DFT results

We ran DFT (r2SCAN) on NaErGeO4 in Pnma and found that its electron Fröhlich coupling constant is 2.02, its electron polaron stabilization energy is 131 meV, its electron polaron mass is 0.64 m_0, its hole Fröhlich parameter αh is 6.25 and its averaged LO-phonon energy ELO is 63 meV. When trigonal Ge3TeSSe4 in P3m1, trigonal (on the lattice of Pt3TeSSe4) is calculated with DFT (r2SCAN), the reflectance (589 nm) is 61.91 %, the index of refraction at 589 nm is 2.674, the optical constant k at λ = 589 nm is 3.819, the index of refraction at 193 nm is 1.075 and the optical constant k at λ = 193 nm is 2.295.